DFT results

| crystal | symmetry | method | result |
|---|---|---|---|
| LuO | Fm-3m | r2SCAN | cell volume (Z = 4) 102.7 Å³ |
| Li2Se | P63/mmc | r2SCAN+D4 | cell volume 107.5 Å³; number of formula units Z 2; volume per atom 17.91 Å³ |
| CrCuS₂ | No. 160 | MACE-MPA-0 (machine-learned potential) | cell volume (hexagonal axes) 199.9 Å³; number of atoms in the cell 12 |
| ordered CdS₀.₅Te₀.₅ | No. 156 | r2SCAN | cell volume (4 atoms) 120.8 Å³ |
| O₂Ta | No. 141 | WC | cell volume (12 atoms) 139.1 Å³; volume per atom 11.59 Å³ |
| MoNiAl2 | Fm-3m | PBE | cell volume 219.9 Å³; number of atoms in the cell 16; volume per atom 13.75 Å³ |
| RuGe4 | P3121 | r2SCAN | cell volume (Z = 3) 261.1 Å³ |
| Co₂LiO₃ | No. 2 | r2SCAN+U | cell volume 109.0 Å³; number of atoms in the cell 12 |